[r²SCAN] Sc3B4S (space group P-6m2), (10-12) surface plane: surface energy per unit area = 1.9 J/m²
[r²SCAN+rVV10] Hf6Al3Ge7Te2 (space group I-4m2), (0 0 1) surface plane: surface energy per unit area = 0.4 J/m²
[PET-OMat-S (machine-learned potential)] CdSn4Te5 (space group I4/mmm), (0 0 1) surface plane, 15.5 Å slab: surface energy per unit area = 0.1 J/m²
[r²SCAN] AgMgF5 (space group Imma), (0 0 1) surface plane (remark: may be polar): surface energy per unit area = 0.3 J/m²
[rev-vdW-DF2] Mg6Pd2Zn (space group P-3m1), (11-20) surface plane, 6.9 Å slab (remark: doubtful: it includes the strain energy of another functional's geometry): surface energy per unit area = 0.9 J/m²
[r²SCAN] Sc5HfC4 (space group C2/m), (2 0 1) surface plane: surface energy per unit area = 1.6 J/m²
[GGA-PBEsol] IrPTe (space group Pmn21), (100) surface, 9.6 Å film: surface energy per unit area = 1.5 J/m²
[r²SCAN] Ba2CuO3 (space group Immm), (0 0 1) surface plane, top layer BaO, then CuO: surface energy per unit area = 0.5 J/m²
[r²SCAN+rVV10] cotunnite-type strontium hydride (space group Pnma), (1 1 1) surface plane: surface energy per unit area = 0.7 J/m²
[r²SCAN] Ba2LaNbO6 (space group C2/m), (1 1 1) surface plane, top layer O, then O and O: surface energy per unit area = 0.8 J/m²
[r²SCAN] TiW3P4 (space group Pm), (0 1 1) surface plane: surface energy per unit area = 1.7 J/m²
[r²SCAN] Fe4RuSi5 (space group P4/mmm), (1 1 0) surface plane, NM calculation: surface energy per unit area = 1.7 J/m²